Calculated properties

PBEsol gives Cu2Al5 (space group I4/mmm) ((100) plane strained biaxially by -0.75%) a density of states within about 0.2 eV of the Fermi energy of 0.372 states/eV per atom, a strain energy of 1.059 meV/atom and a half-trace of the in-plane stress tensor (compression negative) of -1.369 GPa.
r²SCAN with HSE06 band edges gives Cr_Zn in wolframite-type zinc tungstate (remark: further charges may be stable) a spectral width of the emission at room temperature (e⁻ capture, initial q = +2) of 0.63 eV.
HSE06 with spin–orbit coupling gives holes in layered perovskite potassium tetrafluorozincate a highest power factor normalised by the relaxation time at room temperature with a Seebeck coefficient of magnitude no less than 100 microvolts per K of 8.3 ×10¹⁰ W/(m K² s).
r2SCAN predicts that Pd3Au (space group I4/mmm) has a N(E_F) including spin-orbit coupling of 1.34 per eV per atom.
r²SCAN+rVV10 gives BaSrRh2Ge2 (space group P4mm) a position of the reflectivity dip of 480 nm and a reflectivity at the dip wavelength of 31 %.
r2SCAN predicts that lithium barium phosphate (space group P31c) has a highest polar longitudinal optical phonon frequency of 1112 cm^-1.
r2SCAN gives Ba3Al2 (space group Cmmm) a principal EFG component V_zz at the Al site of -1.64 ×10²¹ V/m², an asymmetry parameter η of the Al EFG tensor of 0.57, an Al NQCC (absolute value) of 5.81 MHz and a highest NQR transition frequency for Al of 1.65 MHz.
PBEsol predicts that RaSr2F6 (space group I4/mmm) has a cell volume per atom of 18 Å³/atom.
r2SCAN gives CaAs2O6 (space group P-31m) an optical dielectric constant of 3.36, a lowest zone-center optical phonon frequency of 193 cm^-1 and a highest Γ-point phonon frequency including LO–TO splitting of 783 cm^-1.
r2SCAN predicts that BiAl2SbO8 (space group Cmmm) (at a temperature of 600 K) has a force from third-order IFCs as % of that from second-order IFCs at classical thermal displacements of 17, a percentage of the inverse lifetime of heat-carrying phonons due to four-phonon collisions of 6 and a percentage of lattice thermal conductivity from wave-like tunnelling of 5.
r2SCAN gives Ca2ZnIn3 (space group Pmm2) a reflectivity (450 nm) of 50 %, a reflectivity (550 nm) of 62 %, a reflectivity (633 nm) of 69 % and a reflectivity (650 nm) of 70 %.
r²SCAN with HSE06 band edges predicts that V_O in indium tellurate (space group P321) (6g site at (0.13, 0.59, 0.27)) (remark: further charges may be stable) has a number of singly occupied orbitals in the +2 charge state of 0.00, a number of singly occupied orbitals in the +1 charge state of 1 and a number of singly occupied orbitals in the 0 charge state of 0.00.
r2SCAN predicts that the manganese disilicide(101) surface (space group P4/mmm) (top layer Si, then Mn) has a surface energy of 1.6 J/m^2.
r²SCAN+rVV10 gives CuGa2AsTe2 (space group I-4m2) a principal EFG component V_zz at the Cu site of -1.37 ×10²¹ V/m², an asymmetry parameter η of the Cu EFG tensor of 0.00, a Cu NQCC (absolute value) of 7.30 MHz, a highest NQR transition frequency for Cu of 3.65 MHz, a principal EFG component V_zz at the Ga site of -2.04 ×10²¹ V/m² and an asymmetry parameter η of the Ga EFG tensor of 0.52.
r²SCAN+rVV10 predicts that ZnSb2 (space group I4_122) has a formation energy from the elements of 0.0 eV per atom.
r2SCAN gives type-I clathrate silicon (at a temperature of 300 K) a phonon frequency below which 50% of the heat is carried of 69 cm^-1 and a phonon frequency below which 90% of the heat is carried of 124 cm^-1.
r²SCAN+rVV10 with HSE06 band edges predicts that Cl_O in Ta6O13(TeO3)2 (space group P6_3/m) (12i site at (0.06, 0.63, 0.56), under the growth conditions most favorable for the defect) has an E_f(q = +1, E_F = E_VBM) of -1.35 eV, an E_f(q = 0, E_F = E_VBM) of 1.99 eV and an E_f(q = -1, E_F = E_VBM) of 4.79 eV.
r2SCAN gives LaNi2B (space group P6_222) an average net Bader charge per La atom of 1.39 e, an average net Bader charge per Ni atom of -0.39 e and an average net Bader charge per B atom of -0.60 e.
r²SCAN+rVV10 predicts that Sr3As4Te4 (space group Pmn2_1) has a net magnetic moment μ of 0.0 μB per atom.
r2SCAN predicts that Mn substituting for Si in Cu2CdSiS4 (space group Pmn21) (1 in 4) has a computed maximum bandgap in the neighbourhood of the Fermi energy of 1.174 eV and a computed occupied-unoccupied gap of 0.000 eV. As measured, undoped Cu2CdSiS4 (wurtz-stannite, Pmn21) has a band gap of 2.45 eV (300 K, indirect).
r2SCAN gives LaZr2Ag (space group P4mm) a single-crystal elastic constant C11 of 116 GPa, a single-crystal elastic constant C12 of 26.8 GPa, a single-crystal elastic constant C13 of 61.6 GPa, a single-crystal elastic constant C33 of 101 GPa, a single-crystal elastic constant C44 of 40.9 GPa and a single-crystal elastic constant C66 of 27.0 GPa.
vdW-DF3-opt2 predicts that ε-indium monoselenide (space group P-6m2) (uniaxial strain ε = +1.5% along [11-20]) has a lowest zone-centre optic mode frequency (negative when imaginary) of 17.78 cm^-1.
HSE06 predicts that CuNbMoTe4 (space group Pbcm) has a computed min. direct gap of 0.96 eV, a crystallographic density D_x of 7.51 g cm⁻³ and an E_compound − E_competing phases of 45 meV/atom.
r²SCAN with HSE06 band edges gives Y_i in Y3InO6 (space group R-3) (remark: further charges may be stable) a number of singly occupied orbitals in the +3 charge state of 0.00, a number of singly occupied orbitals in the +1 charge state of 0.00, a number of singly occupied orbitals in the 0 charge state of 1 and a number of singly occupied orbitals in the -1 charge state of 0.00.